Computed values

HfV2MoO6 in R3 / HSE06 (remark: doubtful; other calculations of this phase find no net moment) / net moment: 2.0 μB/formula unit
antimony selenide in P-3m1, No. 164 / HSE06 / total magnetic moment: 0.00 μB/formula unit
RaLaTi2O6 in Pm-3m, No. 221 / r²SCAN+rVV10 / total spin moment per formula unit: 0.00 μB
YReCoSi2 in P4/nmm, No. 129 / r2SCAN / magnetic moment: 0.00 μB/formula unit
K2ScUTe4 in P2/m / r²SCAN+rVV10 / net magnetic moment per formula unit: 0.00 μB
AlSb(BO3)2 in R-3, No. 148 / rev-vdW-DF2 / total spin moment: 0.00 μB per formula unit
Sc2MnMoO6 in R3, No. 146 / BEEF-vdW (remark: another spin order may be lower) / magnetic moment: 7.0 μB per formula unit
Ba2U2O7 in Imma, No. 74 / HSE06 (remark: the magnetic order is undecided) / magnetic moment: 0.00 μB per formula unit
L12 Fe3Pt / PBEsol / net moment: 8.11 μB/formula unit
Fe3Sb2O4Br4 in Cmce, No. 64 / r²SCAN+rVV10 / net magnetic moment: 0.00 μB per formula unit
LiCrS2 in I41/amd / PBE / net moment per formula unit: 0.00 μB
MnFeCoPt in Pmm2, No. 25 / SCAN (remark: another spin order may be lower) / net magnetic moment per formula unit: 0.79 μB
VNi8 in I4/mmm, No. 139 / r2SCAN / magnetic moment per formula unit: 2.88 μB
SrMoFe in Cmcm, No. 63 / r2SCAN / total spin moment per formula unit: 0.00 μB
Cs3V4F12 in R3m, No. 160 / r²SCAN+U (remark: the magnetic order is undecided) / net moment: 0.00 μB per formula unit
Zr5CN4 in R-3m, No. 166 / r2SCAN / total spin moment per formula unit: 0.00 μB
CaAg2In in Fm-3m, No. 225 / r2SCAN / net moment: 0.00 μB/formula unit
CrHf3N5 in P-1, No. 2 / r2SCAN / total magnetic moment: 0.00 μB per formula unit
PbAl2Te4 in P4/nbm, No. 125 / HSEsol / total spin moment per formula unit: 0.00 μB
Fe5Co2 in C2/m, No. 12 / r2SCAN / net moment: 16.81 μB/formula unit
B21O24N5 in C2, No. 5 / HSE06 / magnetic moment per formula unit: 0.00 μB
Ge2VSbSe5 in P3m1, No. 156 / r²SCAN+rVV10 (remark: another spin order may be lower) / magnetic moment: 2.04 μB per formula unit
NaOH in I41md / r2SCAN / net magnetic moment per formula unit: 0.00 μB
AgCuCoSn in F-43m, No. 216 / PBEsol (remark: another spin order may be lower) / magnetic moment: 0.63 μB per formula unit